Calculated properties

Task: estimate the r2SCAN result for Nb5S4 (I4/m).
Answer: SC gap 1.1 meV, relative spread of SC gap values 71 %, superconducting London penetration depth 86 nm, coherence length 40 nm, γ (with electron-phonon mass enhancement) 18 mJ/(K² mol of formula units) and density of states at the Fermi level for both spins 0.49 per eV per atom

Task: estimate the PBEsol with spin–orbit coupling result for Bi2SbTe (R-3m, rhombohedral).
Answer: SC gap 0.39 meV, relative spread of SC gap values 41 %, superconducting London penetration depth 38 nm, coherence length 340 nm, γ (with electron-phonon mass enhancement) 8.0 mJ/(K² mol of formula units) and density of states at the Fermi level for both spins 0.49 per eV per atom